Calculated properties

LaPdSbO₆ (P312, trigonal), point defect N_O | r2SCAN with HSE06 band edges | 0–0 transition energy for hole capture starting from charge state -1 2.50 eV | structural relaxation energy after a defect of charge -1 captures a hole 0.78 eV | average vibrational quantum for hole capture by a center of charge -1 49 meV | lower bound on the Huang–Rhys factor S for hole capture in charge state -1 16.0 | classical NMP hole-capture barrier (initial charge state -1) 0.95 eV | luminescence peak if a centre of charge -1 captures a hole radiatively 1.72 eV
normal spinel Mg₂TiO₄, point defect Nb_Ti | r2SCAN with HSE06 band edges | 0–0 transition energy for hole capture starting from charge state 0 4.91 eV | structural relaxation energy after a defect of charge 0 captures a hole 1.22 eV | average vibrational quantum for hole capture by a center of charge 0 88 meV | lower bound on the Huang–Rhys factor S for hole capture in charge state 0 13.8 | luminescence peak if a centre of charge 0 captures a hole radiatively 3.68 eV